Calculated properties

## Zn2SnSe2S2 (No. 3)
hybrid DFT (HSE06) results
mean bond length at the Se site for 3-fold coordination: 2.494 Å
mean bond length at the S site for 3-fold coordination: 2.384 Å